DFT results

HgO [P3₂21] by r2SCAN+rVV10 => vibrational free energy at 50 K 42 meV/atom, vibrational free energy at 100 K 36 meV/atom, vibrational free energy at 200 K 14 meV/atom, vibrational free energy at 298 K -18 meV/atom, vibrational free energy at 600 K -154 meV/atom, vibrational free energy at 1000 K -393 meV/atom